First-principles data

## Cd5Ir6Al (space group Immm)
r2SCAN results
bulk elastic modulus: 180 GPa